Simulation summary

Task: estimate the r2SCAN meta-GGA result for monoclinic ordered Si0.5Ge0.5 (No. 12).
Answer: average bond length from Ge to its 4 closest atoms 2.421 Å